DFT results

Compound	Space group	System	Method	Remark	Result
orthorhombic Ta3Ru	Cmcm, #63	-	OFR2	-	density of states within about 0.4 eV of the Fermi energy 0.578 states/eV per atom
trigonal Sc3HfSn2C2	P3m1, #156	-	optB88-vdW	-	density of states within about 0.4 eV of the Fermi energy 0.339 states/eV per atom
monoclinic Mo2SiGe3	Cm, #8	V(Mo)^{×} (next to 8 Ge and 2 Si), 36-atom supercell	r2SCAN+SOC	-	density of states within about 0.4 eV of the Fermi energy 0.170 states/eV per atom
rhombohedral Si4C3Sn	R3m, #160	V(Sn)^{×}, 32-atom supercell	PBEsol	-	density of states within about 0.4 eV of the Fermi energy 0.184 states/eV per atom
tetragonal Fe2Rh8Zn2SnPb3	I4/mmm, #139	-	r2SCAN	-	density of states within about 0.4 eV of the Fermi energy 0.489 states/eV per atom; spin polarization near EF -42.66 %; max. atomic spin moment ms 3.418 μB
TiCr2Pt9	P4/mmm	Mn substituting for Cr, 1 in 8	PBEsol	-	density of states within about 0.4 eV of the Fermi energy 0.852 states/eV per atom; spin polarization near EF 51.22 %; M_tot per cell 23.42 μB; max. atomic spin moment ms 3.851 μB
tetragonal Ta8AlGaGe2	P422, #89	-	r2SCAN	-	density of states within about 0.4 eV of the Fermi energy 0.543 states/eV per atom
cubic CoGaSn	F-43m, #216	Al(Ga), site fraction 1/8	v2-sregTM	-	density of states within about 0.4 eV of the Fermi energy 0.700 states/eV per atom
In3Bi3Se7S	R3m	+1.5% biaxial strain in the (11-20) plane	PBEsol	-	density of states within about 0.4 eV of the Fermi energy 0.251 states/eV per atom; total energy per atom referenced to zero strain 1.833 meV per atom; mean in-plane stress σ∥ (positive = tensile) 0.703 GPa
tetragonal Ti5In2Bi	I4/mmm, #139	Cd(In), site fraction 1/8	TASK	-	density of states within about 0.4 eV of the Fermi energy 0.782 states/eV per atom
tetragonal Nb5RuSi2	P-4m2, #115	-	r2SCAN+D3(BJ)-ATM	-	density of states within about 0.4 eV of the Fermi energy 0.486 states/eV per atom
AgCuSb	P4/nmm	As substituting for Sb, 1 in 8	PBEsol	-	density of states within about 0.4 eV of the Fermi energy 0.306 states/eV per atom
tetragonal dizirconium silicide (Zr2Si)	I4/mcm, #140	Re(Si), 25% Re substitution	r2SCAN	-	density of states within about 0.4 eV of the Fermi energy 0.805 states/eV per atom
tetragonal YSc2Al	P4/mmm, #123	V(Al)^{×}, 32-atom supercell	HSEsol	-	density of states within about 0.4 eV of the Fermi energy 1.121 states/eV per atom
orthorhombic BaFePdP2	F222, #22	-	PBEsol	-	density of states within about 0.4 eV of the Fermi energy 0.614 states/eV per atom; G_Hill 40.88 GPa; modulus of elasticity (Hill average) 104.2 GPa; ω_max(Γ) of the simulation cell 372.5 cm-1; max. atomic spin moment ms 1.758 μB; Poisson's ratio (Voigt–Reuss–Hill average) 0.275
tetragonal Co8NiB2Si4	I-42m, #121	-	SOGGA	-	density of states within about 0.4 eV of the Fermi energy 0.847 states/eV per atom
monoclinic Sn2Ta2Se7Te	Pm, #6	-	LDA	-	density of states within about 0.4 eV of the Fermi energy 0.426 states/eV per atom
NbRhP	Pnma	neutral Nb vacancy, 24-atom cell	HSE06	-	density of states within about 0.4 eV of the Fermi energy 0.344 states/eV per atom
Sr3Hf3Sb2P4	P-1	on the lattice of Ba3Hf3Sb2P4	PBEsol	-	density of states within about 0.4 eV of the Fermi energy 0.238 states/eV per atom
Ta2MoN3	Pmc21	-	HISS	-	density of states within about 0.4 eV of the Fermi energy 0.327 states/eV per atom
tetragonal MgAu14Cu	P4/mmm, #123	Ag(Au) (site 4 of 5), site fraction 1/28	PBEsol	-	density of states within about 0.4 eV of the Fermi energy 0.294 states/eV per atom
tetragonal V2MoRu3	P4/mmm, #123	neutral vanadium-on-ruthenium antisite (14-fold site), 24-atom supercell	LDA	-	density of states within about 0.4 eV of the Fermi energy 0.905 states/eV per atom
rhombohedral CoPd3Pt3	R3m, #160	nonmagnetic calculation	BEEF-vdW	-	density of states within about 0.4 eV of the Fermi energy 1.769 states/eV per atom
monoclinic MoWNi8	P2/m, #10	-	HSE06	doubtful: the cell isn't fully relaxed	density of states within about 0.4 eV of the Fermi energy 0.448 states/eV per atom; spin polarization near EF -19.93 %; max. atomic spin moment ms 1.002 μB
orthorhombic Ca2Ir3PtSi4	C222, #21	Mn(Ir) (4-fold site), site fraction 1/9	HSE06	-	density of states within about 0.4 eV of the Fermi energy 0.383 states/eV per atom; spin polarization near EF -1.14 %; M_tot per cell 4.14 μB; max. atomic spin moment ms 4.181 μB
monoclinic Sc3SiSe2	C2/c, #15	-	HSE06	-	density of states within about 0.4 eV of the Fermi energy 0.271 states/eV per atom
monoclinic La3Pd4Zn4	C2/m, #12	Ge(Zn), site fraction 1/12	HSEsol	-	density of states within about 0.4 eV of the Fermi energy 0.443 states/eV per atom
tetragonal HfZrAg10	I4/mmm, #139	-	PBEsol	-	density of states within about 0.4 eV of the Fermi energy 0.497 states/eV per atom; G_Hill 31.72 GPa; modulus of elasticity (Hill average) 87.23 GPa; ω_max(Γ) of the simulation cell 206.7 cm-1; excess enthalpy over a mechanical mixture of P4/mmm ZrAg5 and P4/mmm HfAg5 0.183 meV per atom; Poisson's ratio (Voigt–Reuss–Hill average) 0.375
monoclinic Hf2ZrC3	C2/m, #12	-	r2SCAN-L	-	density of states within about 0.4 eV of the Fermi energy 0.140 states/eV per atom
trigonal RhNi3Se8	P-3m1, #164	-	HSE06	-	density of states within about 0.4 eV of the Fermi energy 0.215 states/eV per atom
orthorhombic Sr2Cu2O5	Pbam, #55	-	AM05	-	density of states within about 0.4 eV of the Fermi energy 0.621 states/eV per atom
tetragonal SrPdAgGe2	I-4m2, #119	-	PBEsol	-	density of states within about 0.4 eV of the Fermi energy 0.444 states/eV per atom